First-principles data

crystal, space group, case, theory, remark, result, lab value
platinum gallium antimonide (Pt4GaSb), P4/mmm, -, r²SCAN, -, 5d-projected local density of states at the Fermi level per eV per platinum atom 0.22; 4s-projected local density of states at the Fermi level per eV per gallium atom 0.057; 4p-projected local density of states at the Fermi level per eV per gallium atom 0.23; 5s-projected local density of states at the Fermi level per eV per antimony atom 0.050; 5p-projected local density of states at the Fermi level per eV per antimony atom 0.30, -
zinc oxide (ZnO), -, H interstitial defect paired with N on the O site, HSE06, N_O–H_i(+4) may not be converged, metastable transition level ε(3+/4+) measured from the VBM 0.06 eV; metastable transition level ε(3+/4+) measured down from the CBM 2.47 eV, -
Cu2InAlS4, I-42m, -, r²SCAN, -, energy above the ground-state hull 4 meV per atom; cohesion energy 4.00 eV atom⁻¹; ρ_calc 4.19 g/cc, -
cerium telluride (CeTe3), Cmcm, -, r2SCAN+rVV10, -, mean energy of the filled tellurium 5p states measured from the Fermi level -2.77 eV, -
beryllium lithium chloride (BeLi2Cl4), I-42m, -, HSE06, -, formation energy from the elements -1.80 eV atom⁻¹, BeLi2Cl4 (phase not stated): formation enthalpy = -1320 kJ/mol (298 K)
AgH2As3O9, P-1, -, r²SCAN, -, theoretical direct band gap 1.50 eV, -
Ba3CaS4, Cmmm, at 300 K, r2SCAN+rVV10, -, frequency at 50% cumulative lattice thermal conductivity for 100 nm grains 55 cm^-1; frequency at 90% cumulative lattice thermal conductivity for 100 nm grains 112 cm^-1, -
Nb-Sn compound Nb5Sn, Cmmm, -, r²SCAN, -, unscreened Drude plasma frequency ħω_p 3.85 eV; lowest principal unscreened plasma frequency 3.33 eV; first (lowest) plasmon energy 20.21 eV; −ε′/ε″ (633 nm) 0.14; opaque-surface solar absorptance α_sol 38 %; visible light transmittance of a 10 nm film 21 %, -